Task: estimate the r2SCAN result for Mg3MoN4 (space group Pmn21).
Answer: total magnetic moment 0.00 μB/formula unit

Task: estimate the r²SCAN+rVV10 result for Mn<sub>2</sub>Zn<sub>2</sub>As<sub>2</sub>Te (space group I-4m2).
Answer: total magnetic moment 0.00 μB/formula unit

Q: What does r2SCAN give for YbCuP (space group I41md)?
A: The total magnetic moment is 0.25 μB/formula unit.

Task: estimate the r²SCAN+U+rVV10 result for NiAl<sub>2</sub>O<sub>4</sub> (space group R-3m) (remark: the magnetic order is undecided).
Answer: total magnetic moment 2.00 μB/formula unit

Task: estimate the r2SCAN result for Zn<sub>3</sub>MoO<sub>5</sub> (space group P1) (remark: the magnetic order is undecided).
Answer: total magnetic moment 0.00 μB/formula unit

Task: estimate the r²SCAN+rVV10 result for Ta<sub>9</sub>S (space group P4/nmm).
Answer: total magnetic moment 0.00 μB/formula unit

Task: estimate the r2SCAN result for Nb<sub>2</sub>AsSe<sub>2</sub> (space group P6<sub>3</sub>/mmc).
Answer: total magnetic moment 0.00 μB/formula unit

Task: estimate the r2SCAN result for Sm<sub>9</sub>Fe<sub>8</sub>Ge<sub>12</sub>O<sub>48</sub> (space group C2) (remark: 4f moments left out; the magnetic order is undecided).
Answer: total magnetic moment 0.00 μB/formula unit